Calculations on intermetallic Au6ZnBi in No. 123 with DFT-r2SCAN yield a unit cell volume (Z = 1) of 149.2 Å³.

Calculations on intermetallic IrNi3Pd2 in No. 38 with PET-OMat-S (machine-learned potential) yield a unit cell volume (Z = 2) of 158.0 Å³.

Calculations on Ta3VC2 in Pm with N12 yield a unit cell volume (6 atoms) of 76.94 Å³ and a volume per atom of 12.82 Å³.

Calculations on intermetallic ThRhGa in No. 189 with DFT-PBEsol yield a unit cell volume (Z = 3) of 177.7 Å³.

With r2SCAN+SOC, we obtain for intermetallic Mg2Sc2Ag3 in No. 166 a unit cell volume (hexagonal axes) of 430.6 Å³ and a number of formula units Z of 3.

Calculations on hafnium boride (Hf2B3) in No. 63 with DFT-r2SCAN yield a unit cell volume (Z = 4) of 221.6 Å³ and a volume per atom of 11.08 Å³.

Calculations on sodium tungsten oxide (Na2W4O13) in No. 42 with r2SCAN+U yield a unit cell volume (Z = 4) of 952.3 Å³.

With DFT-r2SCAN, we obtain for MgScCN3 in No. 160 a unit cell volume (hexagonal axes, Z = 3) of 199.8 Å³.

With HISS, we obtain for intermetallic NbW2Mo in No. 71 a unit cell volume of 128.5 Å³ and a number of formula units Z of 2.

Calculations on intermetallic PdPtBe4 in No. 22 with DFT-r2SCAN yield a unit cell volume (Z = 4) of 248.2 Å³ and a volume per atom of 10.34 Å³.

Calculations on intermetallic TiRuNiAl in No. 99 with DFT-PBEsol yield a unit cell volume (4 atoms) of 52.49 Å³ and a volume per atom of 13.12 Å³.

Calculations on GeF2 in P21/c with r2SCAN+rVV10 yield a unit cell volume (18 atoms) of 309.2 Å³.

With revPBE, we obtain for titanium oxide (TiO2) in No. 227 a unit cell volume (24 atoms) of 597.9 Å³ and a volume per atom of 24.91 Å³.

Calculations on SnGe2Se3 in No. 156 with r2SCAN+rVV10 yield a unit cell volume (Z = 1) of 145.7 Å³.

Calculations on tungsten iron nickel boride (W3FeNi2B) in No. 227 with DFT-PBE yield a unit cell volume of 1399 Å³, a number of atoms in the cell of 112 and a volume per atom of 12.49 Å³.

With M06-SX, we obtain for hafnium zirconium oxide (HfZr3O8) in No. 121 a unit cell volume of 270.3 Å³ and a number of formula units Z of 2.

Calculations on Ti4FeNi in P4/mmm with PET-OMat-S (machine-learned potential) yield a unit cell volume of 86.22 Å³ and a number of formula units Z of 1.

With DFT-r2SCAN, we obtain for yttrium scandium gallium nitride (Y2Sc3GaN6) in No. 12 a unit cell volume of 292.9 Å³ and a number of formula units Z of 2.

Calculations on intermetallic YPtPdIn in No. 186 with MACE-MPA-0 (machine-learned potential) yield a unit cell volume (8 atoms) of 166.6 Å³ and a volume per atom of 20.82 Å³.

With r2SCANh, we obtain for LaCaNS in No. 160 a unit cell volume (hexagonal axes, Z = 3) of 248.6 Å³ and a volume per atom of 20.72 Å³.

Calculations on zirconium tantalum gallium carbide (ZrTaGaC) in No. 187 with PET-OMat-S (machine-learned potential) yield a unit cell volume of 251.0 Å³ and a number of formula units Z of 4.

Calculations on body-centered cubic Ag with r2SCAN+rVV10 yield a unit cell volume of 34.14 Å³, a number of atoms in the cell of 2 and a volume per atom of 17.07 Å³.

With PET-MAD-S 1.6 (machine-learned potential), we obtain for Cd2Zn2Se3Te in C2 a unit cell volume of 432.3 Å³, a number of formula units Z of 2 and a volume per atom of 27.02 Å³.

Calculations on SnSi11 in C222 with DFT-r2SCAN yield a unit cell volume (24 atoms) of 391.3 Å³.

Calculations on SrAgZnAl2 in Imm2 with BEEF-vdW yield a unit cell volume (Z = 2) of 223.4 Å³ and a volume per atom of 22.34 Å³.

Calculations on rubidium thallium sulfide (RbTl4S3) in No. 97 with DFT-PBEsol yield a unit cell volume of 947.5 Å³ and a number of atoms in the cell of 32.

Calculations on lanthanum magnesium rhodium arsenide (La2MgRh4As3) in No. 115 with DFT-r2SCAN yield a unit cell volume of 186.5 Å³ and a number of atoms in the cell of 10.

With PET-OMat-S (machine-learned potential), we obtain for In4SbAs3Ge4S4 in No. 160 a unit cell volume (hexagonal axes) of 1304 Å³ and a number of atoms in the cell of 48.

Calculations on InGaS3 in R3c with PET-OMat-S (machine-learned potential) yield a unit cell volume (hexagonal axes, 30 atoms) of 624.5 Å³.

With r2SCAN+rVV10, we obtain for lithium strontium gold oxide (LiSr10Au3O15) in No. 8 a unit cell volume of 899.6 Å³ and a number of formula units Z of 2.

With r2SCAN+U+rVV10, we obtain for calcium manganese fluoride (Ca2MnF6) in No. 139 a unit cell volume (Z = 2) of 227.2 Å³ and a volume per atom of 12.62 Å³.

With DFT (LDA), we obtain for TaSi5C6 in No. 156 a unit cell volume of 129.6 Å³, a number of formula units Z of 1 and a volume per atom of 10.80 Å³.